When monoclinic Ag₂SrGeSe₂S₂ [C2, #5] is calculated with r2SCAN, the mean electronic permittivity is 6.59.
When orthorhombic Ag₂GeTe₃ [Cmc2₁, #36] is calculated with r²SCAN+rVV10 and r²SCAN, the mean electronic permittivity is 13.60.